First-principles data

Within DFT-LDA, a neutral In-on-Sc antisite defect (In<sub>Sc</sub>) in Y<sub>3</sub>Sc<sub>2</sub>InN<sub>6</sub> [No. 10] (24-atom supercell, elemental reference states) (remark: doubtful: it includes the strain energy of another functional's geometry) is found to have a formation energy of 4.24 eV.
A neutral Ca self-interstitial (Ca<sub>i</sub>) in Ca<sub>6</sub>AgGa<sub>5</sub> [No. 65] (36-atom supercell, elemental reference states) was studied in r2SCAN+rVV10 (remark: doubtful), where its formation energy equals 2.08 eV.
A neutral Zn-on-Fe antisite defect (Zn<sub>Fe</sub>) in Fe<sub>2</sub>ZnAl [No. 123] (32-atom supercell, elemental reference states) was studied in PET-OMat-S (machine-learned potential), where its formation energy equals 0.35 eV.
A neutral Ge-on-Sn antisite (site 2 of 3) in SnGeSe2 [P3m1] (36-atom cell, from the pure elements) was studied in TPSS (remark: doubtful: it includes the strain energy of another functional's geometry), where its formation energy equals 0.44 eV.